Simulation summary

crystal, symmetry, system, method, remark, result
Ca2BiVO6, Cmc21, holes, HSE06+SOC, -, "S (900 K, doping 1e+18 cm⁻³) 772 μV/K; S (900 K, doping 1e+19 cm⁻³) 574 μV/K; S (900 K, doping 1e+20 cm⁻³) 375 μV/K; S (900 K, doping 1e+21 cm⁻³) 171 μV/K"
scandium protactinium vanadium oxide (ScPaV2O8), I-4, -, DFT (r2SCAN), -, formation enthalpy -3.21 eV/atom
yttrium arsenide (Y3As2), R-3m, -, r²SCAN+D3(BJ)+SOC, -, cell volume per atom 27.5 Å³/atom
titanium niobium nitride (TiNb4N5), C2/m, at 6 GPa, DFT (r2SCAN), -, density of electronic states g(E) within roughly 0.2 eV on either side of the Fermi level 0.404 states/eV per atom
tetragonal Cr5Si3, -, -, DFT (r2SCAN), -, volume-normalised absorption cross-section of a small spherical particle in water over 400–700 nm 12 μm²/μm³; volume-normalised absorption cross-section of a small spherical particle in water over 700–1350 nm 3.5 μm²/μm³
PmSmHo2N4, P2/m, -, DFT (r2SCAN), -, closest Ho–N contact distance 2.45 Å; closest Sm–N contact distance 2.51 Å; closest Pm–N contact distance 2.52 Å
IrAl2.25Mg0.75, P63/mmc, random alloy, DFT (r2SCAN), -, enthalpy of mixing -61.9 meV/atom; regular-solution coefficient of the mixing energy -0.440 eV per shared site; ρ 7.05 g/cm³; volume in excess of the Vegard's law prediction -0.4 %
mercury beryllium telluride (HgBeTe2), I-42d, -, r²SCAN+rVV10, -, bulk modulus B 52 GPa
strontium lanthanum iron oxide (SrLaFeO4), I4mm, -, r²SCAN+U, -, energy above hull (E_hull) 11 meV/atom; ρ 6.04 g/cm³
vanadium nickel boride (V2NiB2), P4/mbm, -, DFT (r2SCAN), -, V 3d contribution to N(E_F) in states per eV per V atom 1.23; Ni 3d contribution to N(E_F) in states per eV per Ni atom 0.83; B 2p contribution to N(E_F) in states per eV per B atom 0.096
Sr3P14, P21/c, -, r²SCAN+SOC, -, spin-splitting energy ΔE (VB) 0.00 meV; coefficient α of the SOC-induced valence-band spin splitting 0.00 eV Å; conduction-band spin splitting 0.00 meV; linear spin-splitting coefficient of the conduction band 0.00 eV Å
sodium manganese tantalum sulfide (Na4Mn3TaS8), R-3m, -, DFT (r2SCAN), -, Mn 3d electron count per atom (filled states) 5.2; mean energy of the filled manganese 3d states measured from the Fermi level -3.08 eV; Ta 5d electron count per atom (filled states) 3.4; S 3p electron count per atom (filled states) 5.0; mean energy of the filled sulfur 3p states measured from the Fermi level -3.14 eV
cesium platinum oxide (Cs2PtO2), I4/mmm, -, r²SCAN+rVV10 shifted to the HSE06 gap, -, n(0) 1.94; high-frequency dielectric constant ε_∞ 3.75; index of refraction at 589 nm 2.01; double refraction at long wavelengths 0.354; refractive-index anisotropy at 589 nm 0.429; Abbe number 15
cesium samarium dysprosium selenide (Cs3Sm2DySe6), C2/m, -, r²SCAN+rVV10, 4f levels left out, energy above hull (E_hull) 2 meV/atom; ρ 5.65 g/cm³
calcium zinc silicide (Ca2ZnSi), Amm2, -, DFT (r2SCAN), -, closest Zn–Si contact distance 2.47 Å; closest Ca–Zn contact distance 3.08 Å; closest Ca–Si contact distance 3.15 Å
intermetallic ZnGa3, Cm, -, DFT (r2SCAN), -, ρ 6.15 g/cm³; energy above the convex hull of competing phases 36 meV/atom; cohesive energy of the solid 2.46 eV/atom; density of states at the Fermi level 0.28 per eV per atom